Computed values

Cs4N6BrCl (space group Cmmm) was studied in HSE, where its mean distance from Cl to its 18 nearest neighbours equals 4.095 Å.